First-principles data

| Compound | Space group | Functional | Result |
|---|---|---|---|
| Ta3MoC4 | Pm-3m | MS2 | unit-cell volume (Z = 1) 86.70 Å³; volume per atom 10.84 Å³ |
| CdI2-type MgI2 | P-3m1 | DFT-PBEsol | unit cell volume 103.9 Å³; number of atoms in the cell 3; volume per atom 34.65 Å³ |
| ZrWSi | P-62m | DFT-PBEsol | unit-cell volume 147.9 Å³; number of atoms in the cell 9 |
| Ir2TlSi2 | P-3m1 | PET-OMat-S (machine-learned potential) | unit cell volume (5 atoms) 87.13 Å³ |
| Hf8NiCo3 | P4/mmm | PET-OMat-S (machine-learned potential) | unit cell volume 213.3 Å³; number of atoms in the cell 12 |
| Sn4Ge4Te9S3 | P1 | rVV10 | cell volume V 647.9 Å³; number of formula units Z 1 |
| Zn4O3Te | I-42m | DFT-HSE06 | cell volume 241.9 Å³; number of formula units Z 2 |
| GaSi3C3N | Pm | DFT-r2SCAN | conventional cell volume 84.14 Å³; number of atoms in the cell 8 |
| Ba2Pd3PtIn4 | P-4m2 | DFT-r2SCAN | unit cell volume (Z = 1) 247.2 Å³; volume per atom 24.72 Å³ |
| Nb2WMo3 | Cmm2 | DFT-PBE | unit cell volume 198.2 Å³; number of atoms in the cell 12 |
| V2Se5 | I4/mmm | WC | unit cell volume (14 atoms) 476.7 Å³ |
| Ga3PAsSb | Imm2 | r²SCAN+SOC | unit cell volume 285.2 Å³; number of atoms in the cell 12 |
| CrAl | P4/nmm | DFT (LDA) | conventional cell volume 49.89 Å³; number of atoms in the cell 4 |
| Ga2AlAsTe3 | Pc | r²SCAN+rVV10 | cell volume (14 atoms) 396.5 Å³; volume per atom 28.32 Å³ |
| YCuTe2 | P2/m | r²SCANh | volume of the conventional unit cell 224.9 Å³; number of atoms in the cell 8 |
| Ta2Mn2Fe2Si5 | Ibam | DFT-r2SCAN | unit cell volume (Z = 4) 564.1 Å³ |